IrRu (P-6m2, hexagonal)
functional: PBEsol
DOS near E_F (about ±0.2 eV): 0.881 states/eV per atom
G_Hill: 183.0 GPa
isotropic Young's modulus in the Voigt–Reuss–Hill (VRH) scheme: 471.9 GPa
C11: 664.5 GPa
C12: 223.0 GPa
C13: 215.7 GPa

LiMoN2 (R3m, rhombohedral)
functional: r2SCAN
remark: the magnetic order is undecided
max. atomic moment: 0.12 Bohr magnetons
J_s: 0.09 T
magnitude of the spin polarisation of the Fermi-level density of states: 32 %
lowest energy among non-FM spin configurations, referenced to FM: 1.6 meV per magnetic atom

neighborite (sodium magnesium trifluoride)
functional: PBE
magnetization M: 0.00 μ_B/atom

Br6CaPb2 (Immm, orthorhombic)
functional: r2SCAN
mean atomic volume: 32.3 Å³/atom